Crystal	Space group	Functional	Result
Ag5AuGa2	#71	r²SCAN	imaginary dielectric function ε2 (interband only) at 0.5 eV 62; imaginary dielectric function ε2 (interband only) at 0.75 eV 39; imaginary dielectric function ε2 (interband only) at 1 eV 29; imaginary dielectric function ε2 (interband only) at 1.25 eV 24; imaginary dielectric function ε2 (interband only) at 1.5 eV 19; imaginary dielectric function ε2 (interband only) at 2 eV 15
Ba3RuOH6	#127	HSE06	theoretical band gap 0.00 eV